| crystal | space group | system | theory | result |
|---|---|---|---|---|
| SrNi2P2 | I4/mmm | -1.2% biaxial strain parallel to (110) | PBEsol+DMFT | electronic specific heat coefficient 7.900 mJ/(mol K²) |
| AuCd-type NbPt | - | - | PET-OMAD-S (machine-learned potential) | wavenumber of the lowest-lying optical phonon at the Brillouin zone centre (negative if imaginary) 92.51 1/cm; isotropically averaged linear thermal expansion coefficient (TEC) at 300 K 8.274 10⁻⁶/K; average Grüneisen parameter at 300 K 2.244; Cp(300 K) 48.54 J/(mol K); absolute entropy at 298.15 K 71.42 J/(mol K) |